Calculated properties

According to r2SCAN+DMFT at 600 K with a fixed double counting, paramagnetic, with an assumed rate for phonons, MnFeSi2 (P2_1) (double counting: fixed, bands: r2scan, kelvin: 600) has a resistivity at 600 K by DMFT of 238 μΩ cm.